Calculated properties

| formula | space group | case | functional | remark | Cl binding energy (one added atom) [eV] |
|---|---|---|---|---|---|
| FeCo10B3 | Fm-3m, cubic | chlorine in an interstitial position | DFT (r2SCAN) | with the framework broken | -1.97 |